First-principles data

compound & symmetry & case & functional & result \\
\hline
AuZnIn$_{4}$ & P4/mmm & - & DFT (r2SCAN) & plasma frequency 7.09 eV; rms Fermi velocity 11.5 ×10⁵ m/s; resistivity times mean free path 11.8 ×10⁻¹⁶ Ω m²; lowest plasma frequency 7.02 eV; highest plasma frequency 7.13 eV; resistivity times mean free path along best axis 11.5 ×10⁻¹⁶ Ω m² \\
MgZnSe2 & Pna21 & at 300 K & r2SCAN+rVV10 & lattice thermal conductivity (a) 11 W/(m K); lattice thermal conductivity (b) 11 W/(m K); lattice thermal conductivity (c) 12 W/(m K) \\
Na$_{3}$SnTaSi$_{3}$O$_{12}$ & Cc & - & r2SCAN+rVV10 & energy of formation -2.71 eV/atom \\
PN4H8At & P4/nbm & - & r2SCAN+rVV10 & energy above hull 12 meV/atom; density 2.87 g/cm³; formation energy with spin-orbit coupling -0.419 eV/atom \\